First-principles data

Q: What does r2SCAN give for orthorhombic CsCu5Se3 [Pmma]?
A: The energy above hull is 10 meV/atom, the cohesive energy is 3.50 eV/atom and the density is 6.16 g/cm³.

Task: estimate the r2SCAN result for Ni2GeSe4 [Pnma].
Answer: energy above hull 15 meV/atom, cohesive energy 3.66 eV/atom and density 5.90 g/cm³

Task: estimate the r2SCAN result for TlAgSnS3 [Pnma].
Answer: energy above hull 1 meV/atom, cohesive energy 3.26 eV/atom, density 6.10 g/cm³ and formation energy with spin-orbit coupling -0.390 eV/atom

Q: What does r2SCAN+rVV10 give for orthorhombic Rb2NaAgSe2 [Ibam]?
A: The energy above hull is 13 meV/atom, the cohesive energy is 2.94 eV/atom and the density is 4.43 g/cm³.